First-principles data

HSE06+D3(BJ) predicts that S2Se4W2Zr (P3m1) (remark: doubtful: it includes the strain energy of another functional's geometry) has a formation energy of -0.85 eV per atom. GGA-PBEsol gives strontium ruthenium germanide (SrRuGe3) (I4mm) a formation energy of -0.45 eV per atom. r²SCAN+D3(BJ) predicts that AsC2Ta3 (P6_3/mmc) has a formation energy of -0.67 eV per atom. MACE-MPA-0 (machine-learned potential) gives barium strontium ruthenium phosphide (BaSrRu4P4) (Cmmm) a formation energy of -0.93 eV per atom. r²SCAN+rVV10 predicts that cesium thallium indium iodide (Cs3TlIn2I6) (C2/m) has a formation energy of -1.13 eV per atom. HSE gives CaY2P (R-3m) (remark: doubtful: it includes the strain energy of another functional's geometry) a formation energy of -0.87 eV per atom. GGA-PBEsol gives AsBi2In8P3 (Pm) a formation energy of -0.04 eV per atom. r²SCAN+rVV10 gives Ba6Se3SBr2 (C2/m) a formation energy of -2.26 eV per atom. WC predicts that Sc4C3P (R-3m) (remark: doubtful: it includes the strain energy of another functional's geometry) has a formation energy of -0.60 eV per atom. r²SCAN predicts that CaMgIn6 (P-6m2) has a formation energy of -0.20 eV per atom. r²SCAN+D3(BJ)-ATM+SOC gives Ta5NbSi2 (P-4m2) a formation energy of -0.34 eV per atom. WC predicts that indium hafnium tin oxide (In4Hf2SnO12) (P1) (remark: doubtful: it includes the strain energy of another functional's geometry) has a formation energy of -2.26 eV per atom. r²SCAN gives Na2Nb2S3Se (P3m1) a formation energy of -1.37 eV per atom. r²SCAN gives O8P2PbRu (C2/m) a formation energy of -1.94 eV per atom. When As2S3 (amorphous) is measured, the formation enthalpy is -66.9 kJ/mol, or -0.139 eV/atom (298.15 K). rev-vdW-DF2 gives As2S3 (Pnma) (remark: doubtful: it includes the strain energy of another functional's geometry) a formation energy of -0.21 eV per atom. r²SCAN gives PS3Sc8Se3 (R-3m) a formation energy of -1.82 eV per atom. r²SCAN predicts that Ba6Zn2AgIn3 intermetallic (Immm) has a formation energy of -0.34 eV per atom. In the lab, La3Ni (Pnma) shows a formation enthalpy of -52.1 kJ/mol. B3LYP predicts that La3Ni (Pnma) has a formation energy of -0.27 eV per atom. MS-PBEl gives niobium tantalum carbide (Nb3TaC3) (R3m) (remark: doubtful: it includes the strain energy of another functional's geometry) a formation energy of -0.57 eV per atom. As measured, Cu2O4S (Fddd) has a formation enthalpy of -748 kJ/mol (298.15 K). MACE-MPA-0+D3(BJ) (machine-learned potential) gives Cu2O4S (P2/c) a formation energy of -0.91 eV per atom. r²SCAN gives molybdenum manganese boride (Mo2MnB4) (Immm) a formation energy of -0.38 eV per atom. r²SCAN predicts that Sr4Mg3Al5 intermetallic (P6_3/mmc) has a formation energy of -0.21 eV per atom. r²SCAN gives sodium strontium rhodium oxide (NaSr3RhO6) (R-3c) a formation energy of -2.27 eV per atom. PET-OMat-S+D3(BJ) (machine-learned potential) predicts that CS2 (P4_2/mnm) has a formation energy of 0.21 eV per atom.